r²SCAN predicts that La4IrPt (space group C2/m) has a G-modulus of 12.0 GPa, an E of 32.7 GPa, a Poisson coefficient of 0.36, a crystallographic density Dx of 8.16 g cm⁻³, a B of 36.1 GPa and a universal anisotropy factor AU of 3.2.
r2SCAN+rVV10 predicts that TlSe-type In0.5Ga0.5Se (space group I4/mcm) has a G-modulus of 25.5 GPa, an E of 62.3 GPa, a Poisson coefficient of 0.22, a crystallographic density Dx of 5.67 g cm⁻³, a B of 37.1 GPa and a universal anisotropy factor AU of 0.27.
r2SCAN+rVV10 predicts that Ba3Bi2F (space group Cmcm) has a G-modulus of 18.4 GPa, an E of 46.6 GPa, a Poisson coefficient of 0.27, a crystallographic density Dx of 6.60 g cm⁻³ and a B of 33.8 GPa.
r²SCAN gives Be2CdGe5As2Te2 (space group P-4m2) a G-modulus of 39 GPa and an E of 98 GPa.
r²SCAN predicts that Sc2MgAu4In (space group R-3m) has a G-modulus of 33.4 GPa, an E of 90.9 GPa, a Poisson coefficient of 0.36, a crystallographic density Dx of 11.2 g cm⁻³, a B of 110 GPa and a universal anisotropy factor AU of 1.7.
r²SCAN predicts that Mg2VNi9 (space group P4/mmm) has a G-modulus of 91.8 GPa, an E of 234 GPa, a Poisson coefficient of 0.28, a crystallographic density Dx of 7.62 g cm⁻³, a B of 174 GPa and a universal anisotropy factor AU of 1.0.
In the lab, TiAl3 (D0_22, I4/mmm) shows a Young's modulus of 215.7 GPa and a density of 3.45 g/cm³. In the lab, TiAl3 (tI8, I4/mmm) shows a shear modulus of 93 GPa (polycrystal, average of single-crystal constants) and a bulk modulus of 105.6 GPa (polycrystal, average of single-crystal constants). r²SCAN predicts that D023 TiAl3 has a G-modulus of 94.0 GPa, an E of 222 GPa, a Poisson coefficient of 0.18, a crystallographic density Dx of 3.44 g cm⁻³, a B of 116 GPa and a universal anisotropy factor AU of 0.09.
r²SCAN gives GeV4Te4S4 (space group F-43m) a G-modulus of 28.5 GPa, an E of 69.3 GPa, a Poisson coefficient of 0.21, a crystallographic density Dx of 4.86 g cm⁻³, a B of 40.4 GPa and a universal anisotropy factor AU of 0.41.
r2SCAN+U predicts that Li3NiMn3O8 (space group P-1) has a G-modulus of 70 GPa and an E of 174 GPa.
r²SCAN gives ScZrNi4Ga2 (space group P-6m2) a G-modulus of 57.9 GPa, an E of 154 GPa, a Poisson coefficient of 0.33, a crystallographic density Dx of 7.40 g cm⁻³, a B of 147 GPa and a universal anisotropy factor AU of 0.08.
r²SCAN predicts that Sc5AsS4 (space group Immm) has a G-modulus of 61 GPa and an E of 153 GPa.
In the lab, Li2Si (phase not stated) shows a Young's modulus of 68 GPa (approximate, read from a plot, nanoindentation). r2SCAN+rVV10 gives Li2Si (space group R-3m) a G-modulus of 27 GPa and an E of 65 GPa.
r²SCAN predicts that Sc3Rh4As4 (space group Immm) has a G-modulus of 68.9 GPa, an E of 180 GPa, a Poisson coefficient of 0.31, a crystallographic density Dx of 7.77 g cm⁻³, a B of 158 GPa and a universal anisotropy factor AU of 0.17.
r²SCAN predicts that cubic double perovskite Sr2ScTaO6 has a G-modulus of 104 GPa, an E of 259 GPa, a Poisson coefficient of 0.24, a crystallographic density Dx of 6.23 g cm⁻³, a B of 169 GPa and a universal anisotropy factor AU of 0.14.
r²SCAN predicts that HfTaNbC3 (space group Imm2) has a G-modulus of 218 GPa and an E of 526 GPa.
r²SCAN gives BiRhGeO6 (space group P-31c) a G-modulus of 70.4 GPa, an E of 179 GPa, a Poisson coefficient of 0.27, a crystallographic density Dx of 7.31 g cm⁻³, a B of 122 GPa and a universal anisotropy factor AU of 0.82.
r2SCAN+rVV10 gives YIn11N12 (space group Pmc21) a G-modulus of 52 GPa and an E of 138 GPa.
r²SCAN predicts that NaSc(SO4)2 (space group C2/m) has a G-modulus of 27.1 GPa, an E of 64.9 GPa, a Poisson coefficient of 0.20, a crystallographic density Dx of 2.75 g cm⁻³, a B of 27.9 GPa and a universal anisotropy factor AU of 1.8.
r²SCAN gives Y2FeGa6 (space group Fm-3m) a G-modulus of 32.8 GPa, an E of 87.5 GPa, a Poisson coefficient of 0.33, a crystallographic density Dx of 6.66 g cm⁻³, a B of 86.7 GPa and a universal anisotropy factor AU of 2.9.
r2SCAN+U predicts that Sr3Fe2(SeO3)6 (space group R-3c) has a G-modulus of 27.7 GPa, an E of 70.9 GPa, a Poisson coefficient of 0.28, a crystallographic density Dx of 4.26 g cm⁻³, a B of 50.4 GPa and a universal anisotropy factor AU of 0.94.
r2SCAN+rVV10 predicts that Ta2RuTe4 (space group P-1) has a G-modulus of 19.6 GPa, an E of 51.4 GPa, a Poisson coefficient of 0.31, a crystallographic density Dx of 8.80 g cm⁻³, a B of 44.8 GPa and a universal anisotropy factor AU of 3.7.
r2SCAN+rVV10 predicts that CaZrTi2O7 (space group P-1) has a G-modulus of 95 GPa and an E of 242 GPa.
r²SCAN predicts that Y3NiIr (space group C2/m) has a G-modulus of 21.4 GPa, an E of 58.5 GPa, a Poisson coefficient of 0.37, a crystallographic density Dx of 7.44 g cm⁻³, a B of 73.2 GPa and a universal anisotropy factor AU of 1.2.
r²SCAN gives Ti4O4N (space group I4/m) a G-modulus of 123 GPa and an E of 310 GPa.